Computed values

With r2SCAN, we obtain for LiCuIn2Se4 (I-4) a unit-cell volume (Z = 2) of 405.4 Å³.
Calculations on ordered Cd0.6Mg0.4S0.2Te0.8 (R3m) with r2SCAN yield a unit-cell volume (hexagonal axes) of 973.5 Å³ and a number of atoms in the cell of 30.
With r2SCAN, we obtain for CsNa2Ag3P2 (R-3m) a unit-cell volume (hexagonal axes) of 591.6 Å³, a number of atoms in the cell of 24 and a volume per atom of 24.65 Å³.
Calculations on BiP5 (Cm) with rev-vdW-DF2 yield a unit-cell volume of 254.6 Å³ and a number of formula units Z of 2.
With PBEsol, we obtain for TiIrGe (Pnma) a unit-cell volume (12 atoms) of 180.0 Å³ and a volume per atom of 15.00 Å³.
Calculations on HgBSe (R-3m) with r2SCAN+rVV10 yield a unit-cell volume (hexagonal axes) of 359.1 Å³ and a number of formula units Z of 6.
Calculations on Ti5MoCo4 (P4/mmm) with r2SCAN yield a unit-cell volume (10 atoms) of 134.7 Å³.
Calculations on NaBaAl4O6N (Pna2_1) with PBEsol yield a unit-cell volume of 649.0 Å³, a number of atoms in the cell of 52 and a volume per atom of 12.48 Å³.